Simulation summary

HSE06 gives holes in WHoO4Cl in C2/m a highest power factor over relaxation time (300 K) of 27 ×10¹⁰ W/(m K² s), a highest power factor over relaxation time (600 K) of 36 ×10¹⁰ W/(m K² s) and a highest power factor over relaxation time (900 K) of 42 ×10¹⁰ W/(m K² s). HSE06+SOC predicts that mobile electrons in barium tetragermanate-type BaSi4O9 in P321 has a highest power factor over relaxation time (300 K) of 3.5 ×10¹⁰ W/(m K² s), a highest power factor over relaxation time (600 K) of 12 ×10¹⁰ W/(m K² s) and a highest power factor over relaxation time (900 K) of 23 ×10¹⁰ W/(m K² s). r2SCAN+SOC gives electrons in Na4P2S6 in C2/m a highest power factor over relaxation time (with a coefficient of at least 100 microvolt per K, 300 K) of 5.0 ×10¹⁰ W/(m K² s). HSE06+SOC gives holes in Ca2GeO4 in Pnma a highest power factor over relaxation time (300 K) of 9.3 ×10¹⁰ W/(m K² s), a highest power factor over relaxation time (600 K) of 13 ×10¹⁰ W/(m K² s) and a highest power factor over relaxation time (900 K) of 14 ×10¹⁰ W/(m K² s).